DFT results

Calculations on Al3 Co1 O6 (space group #146) with r2SCAN+U yield a bulk modulus of 259 GPa.

With DFT-r2SCAN, we obtain for Li6MgAl2 (space group Pnnm) a bulk modulus of 28 GPa.

With r2SCAN+U+rVV10, we obtain for C2H7MnO8P (space group P21/c) a bulk modulus of 43 GPa.

With DFT-r2SCAN, we obtain for B6 Ta2 V3 (space group #65) a bulk modulus of 291 GPa.

With DFT-r2SCAN, we obtain for Ca1 F6 Ru1 (space group #148) a bulk modulus of 13 GPa.

With DFT-r2SCAN, we obtain for N1 Ta3 Zn2 (space group #213) a bulk modulus of 224 GPa.

Calculations on Na1 O12 P3 Sn2 (space group #167) with DFT-r2SCAN yield a bulk modulus of 117 GPa.

Calculations on ScTeS (space group Cmcm) with r2SCAN+rVV10 yield a bulk modulus of 53 GPa.

With DFT-r2SCAN, we obtain for Ga1 Li7 (space group #2) a bulk modulus of 19 GPa.

With DFT (LDA), we obtain for Hf1 N5 Ti5 (space group #12) a bulk modulus of 267 GPa.

Calculations on MnFe2In (space group P4/mmm) with PET-OMat-S (machine-learned potential) yield a bulk modulus of 103 GPa.

With DFT-r2SCAN, we obtain for Ba1 In1 Zn1 (space group #194) a bulk modulus of 32 GPa.

With PET-OMAD-S (machine-learned potential), we obtain for Mo3 Nb2 Ti1 (space group #123) a bulk modulus of 185 GPa.

Calculations on Au4 Ba2 Cd1 Mg1 Zn4 (space group #12) with PET-OMat-S (machine-learned potential) yield a bulk modulus of 54 GPa.

Calculations on Mo1 S2 Se2 Sn1 (space group #12) with rVV10 yield a bulk modulus of 41 GPa.

With DFT-r2SCAN, we obtain for Si6 Ta1 W2 (space group #21) a bulk modulus of 222 GPa.

With PET-OMat-S (machine-learned potential), we obtain for Mn1 Pd6 Ti1 (space group #123) a bulk modulus of 155 GPa.

With DFT-r2SCAN, we obtain for Cl2 H12 Sr7 (space group #174) a bulk modulus of 41 GPa.

With DFT-r2SCAN, we obtain for O9 Ra2 Ta5 (space group #123) a bulk modulus of 200 GPa.

With DFT-r2SCAN, we obtain for wurtzite-derived Mg₂SbN₃ a bulk modulus of 127 GPa.

With DFT-r2SCAN, we obtain for Zn2Be2Se3S (space group Pmn21) a bulk modulus of 75 GPa.

With DFT-r2SCAN, we obtain for Sr3CaTa2O9 (space group P21/c) a bulk modulus of 140 GPa.

Calculations on BiNb2O6 (space group C2/m) with DFT-r2SCAN yield a bulk modulus of 126 GPa.

Calculations on Cu13Si2 (space group P-1) with DFT-r2SCAN yield a bulk modulus of 163 GPa.